Simulation summary

formula, space group, method, result
monoclinic Ni₁₉FeO₂₀, C2/m, r2SCAN+U, total spin moment per formula unit 0.00 μB
orthorhombic KNaPd, Pnma, r2SCAN meta-GGA, magnetic moment 0.00 μB per formula unit